1. trigonal InGa5PBi5 in P3m1, trigonal: DFT (r2SCAN) density 6.876 g/cm³, mean distance to the nearest neighbour 2.671 Å, lattice constant a 4.420 Å, lattice constant c 21.98 Å, mean distance from the Bi site to its 4 nearest neighbours 2.759 Å
2. monoclinic In8Sn3Bi2 in C2/m, monoclinic: DFT (r2SCAN) plasma frequency 5.42 eV, rms Fermi velocity 8.24 ×10⁵ m/s, resistivity times mean free path 14.7 ×10⁻¹⁶ Ω m², lowest plasma frequency 5.12 eV, highest plasma frequency 5.56 eV, resistivity times mean free path along best axis 14.2 ×10⁻¹⁶ Ω m²
3. Ti2AlB6 in P6/mmm: DFT (r2SCAN) quadrupole coupling size (Al) 2.46 MHz, highest NQR line (Al) 0.738 MHz
4. Cd2V2O7 in C2/m, electrons: HSE06+SOC Seebeck coefficient at 600 K (doping 1e+18 per cm³) -724 μV/K, Seebeck coefficient at 600 K (doping 1e+19 per cm³) -526 μV/K, Seebeck coefficient at 600 K (doping 1e+20 per cm³) -330 μV/K, Seebeck coefficient at 600 K (doping 1e+21 per cm³) -154 μV/K
5. orthorhombic CaLaNiAu in Amm2, orthorhombic: DFT (r2SCAN) width of hyperbolic range 0.00 eV, mean interband ε2 from 800 to 2500 nm 33
6. alpha-lithamide in I-4, tetragonal: DFT (r2SCAN) elastic constant (C11) 50.1 GPa, elastic constant (C12) 14.2 GPa, elastic constant (C13) 19.7 GPa, elastic constant (C33) 50.5 GPa, elastic constant (C44) 14.6 GPa, elastic constant (C66) 22.0 GPa
7. CuSO4·H2O in P-1: hybrid DFT (HSE06) sizes of the largest moments within atomic spheres (Cu) 0.79 μB
8. orthorhombic CuMgVO4 in Cmcm, orthorhombic, n-type conduction: HSE06+SOC (remark: The electrons are so heavy that they may hop rather than move in bands, which the calculation assumes) Seebeck coefficient at 300 K (doping 1e+18 per cm³) -732 μV/K, Seebeck coefficient at 300 K (doping 1e+19 per cm³) -533 μV/K, Seebeck coefficient at 300 K (doping 1e+20 per cm³) -337 μV/K, Seebeck coefficient at 300 K (doping 1e+21 per cm³) -156 μV/K
9. orthorhombic Ba6Sb2N in Cmce, orthorhombic: r2SCAN+rVV10 electrons outside the atoms per formula unit 0.56
10. monoclinic In3GaN4 in Cm, monoclinic, V_Ga (q = 0) center, Ga-rich chemical potentials: DFT (r2SCAN) defect formation energy 5.6 eV
11. orthorhombic MgCd2S3 in Imm2, orthorhombic, hole transport: HSE06+SOC Seebeck coefficient at 900 K (doping 1e+18 per cm³) 759 μV/K, Seebeck coefficient at 900 K (doping 1e+19 per cm³) 560 μV/K, Seebeck coefficient at 900 K (doping 1e+20 per cm³) 364 μV/K, Seebeck coefficient at 900 K (doping 1e+21 per cm³) 182 μV/K
12. trigonal KNaPbCl6 in P-31c, trigonal: r2SCAN+rVV10 energy above hull 37 meV/atom, cohesive energy 2.95 eV/atom, density 2.99 g/cm³, formation energy with spin-orbit coupling -1.482 eV/atom
13. monoclinic Li3Rh2US6 in C2/m, monoclinic: r2SCAN shifted to the HSE06 gap refractive index at long wavelengths 4.01, electronic permittivity 16.0, refractive index at 589 nm 2.35, birefringence at long wavelengths 1.369, birefringence at 589 nm 0.968, onset of direct absorption at 1 per μm 0.64 eV
14. La2RuC in Immm: hybrid DFT (HSE06) calculated band gap 0.0 eV
15. cubic Hf6Pd7Al16 in Fm-3m, cubic: DFT (r2SCAN) interband ε2 (3 eV) 16, interband ε2 (5 eV) 9.2
16. monoclinic Zn2MoO4(TeO3) in P21, monoclinic, at the r2SCAN geometry: DD-r2SCANH with spin-orbit coupling calculated band gap 5.9 eV
17. Ba3NpS6 in R-3c: r2SCAN+rVV10 hole mass (in the ab plane) 1.2 m_e, hole mass (along c) 1.2 m_e
18. monoclinic ScPd4Sn in C2/m, monoclinic: DFT (r2SCAN) states at the Fermi level per eV per atom of its element (Sc 3d) 0.67, states at the Fermi level per eV per atom of its element (Pd 4d) 0.25, states at the Fermi level per eV per atom of its element (Sn 5s) 0.083, states at the Fermi level per eV per atom of its element (Sn 5p) 0.55
19. orthorhombic Zr3Si in Pnma, orthorhombic: DFT (r2SCAN) energy of formation -0.6 eV per atom [experiment: Zr3Si (P42/n): formation enthalpy = -52 kcal/mol (single crystal, 298.15 K)]
20. monoclinic SrVO(PO4) in C2/c, monoclinic: r2SCAN+U shifted to the HSE06 gap refractive index at long wavelengths 2.09, electronic permittivity 4.37, refractive index at 589 nm 2.48, birefringence at long wavelengths 0.971, birefringence at 589 nm 1.787, onset of direct absorption at 1 per μm 2.66 eV
21. monoclinic AsTeSe in C2/m, monoclinic: r2SCAN+rVV10 energy above hull 38 meV/atom, cohesive energy 2.80 eV/atom, density 5.52 g/cm³, formation energy with spin-orbit coupling -0.038 eV/atom
22. tetragonal AgZn2AlSe4 in I-42m, tetragonal, at T = 300 K: DFT (r2SCAN) cubic forces at classical thermal displacements percent of harmonic 21, four phonon percent of heat carrying phonons scattering 21, tunnelling percent of conductivity 3
23. rhombohedral K2Sn(NH2)6 in R-3, rhombohedral: DFT (r2SCAN) static permittivity 5
24. monoclinic Ba(VO)2(HSeO3)2(SeO3)2 in P21/c, monoclinic: r2SCAN+U shifted to the HSE06 gap onset of direct absorption at 1 per μm 3.98 eV, calculated onset above band gap 0.26 eV, onset of direct absorption at 10 per μm 5.38 eV, direct absorption at 589 nm 0.00 per μm, efficiency of an ideal solar cell 0.5 μm thick by direct absorption 0.1 %